* Y6PdPtAg4 [I4/mmm]: BEEF-vdW cell volume V 566.0 Å³, number of formula units Z 2, volume per atom 23.58 Å³
* Ti [Im-3m]: PBE cell volume V 34.52 Å³, number of atoms in the cell 2, volume per atom 17.26 Å³
* Hg(PF6)Cl [C2]: r²SCAN+rVV10 cell volume V 258.7 Å³, number of atoms in the cell 18, volume per atom 14.37 Å³
* Cu5Sn [Cmmm]: PBEsol cell volume V (Z = 2) 155.6 Å³
* Tl2GeBr2F2 [I4/mmm]: r2SCAN cell volume V 343.0 Å³, number of atoms in the cell 14
* Co6GeSi [R-3m]: r2SCAN cell volume V (hexagonal axes) 263.0 Å³, number of formula units Z 3
* hexagonal Li3Sb [P6_3/mmc]: PBEsol cell volume V 155.3 Å³, number of atoms in the cell 8
* ZnGeO3 [Cm]: PBE cell volume V (Z = 4) 228.6 Å³, volume per atom 11.43 Å³
* TiIr4Zn2In [P4/mmm]: r2SCAN cell volume V (Z = 1) 117.0 Å³
* Y2PdAl6 [P-3m1]: OFR2 cell volume V (Z = 1) 168.1 Å³
* MgSnCSe [Amm2]: MACE-MPA-0 (machine-learned potential) cell volume V (32 atoms) 668.0 Å³, volume per atom 20.87 Å³
* In2SeS [R3m]: PBE+D3(BJ) cell volume V (hexagonal axes) 329.9 Å³, number of formula units Z 3, volume per atom 27.50 Å³